Computed values

At the a switching path (energies and Berry phases in r2SCAN) level, WOSCl [C2] shows an ideal polarisation reversal field of 1.5 MV/cm.

According to a switching path (energies and Berry phases in r2SCAN+D4), MoO$_{3}$·H$_{2}$O [P2$_{1}$] has an ideal polarisation reversal field of 16.7 MV/cm.

At the a symmetry test for polarity (on r2SCAN's structure) level, Pb$_{2}$DyTaO$_{6}$ [Pnma] shows an ideal polarisation reversal field of 0.0 MV/cm.

According to a switching path (energies and Berry phases in r2SCAN+rVV10), NbOI3 [C2] has an ideal polarisation reversal field of 1.6 MV/cm.

At the a switching path (energies and Berry phases in r2SCAN+rVV10) level, KOH [Cmc2$_{1}$] shows an ideal polarisation reversal field of 27.5 MV/cm.

At the a switching path (energies and Berry phases in r2SCAN) level, Sr$_{2}$NbSbO$_{6}$ [R3] shows an ideal polarisation reversal field of 11.2 MV/cm.

At the a symmetry test for polarity (on r2SCAN+rVV10's structure) level, monoclinic TbO(OH) shows an ideal polarisation reversal field of 0.0 MV/cm.

According to a switching path, TlNbOBr$_{4}$ [C2] has an ideal polarisation reversal field of 3.4 MV/cm.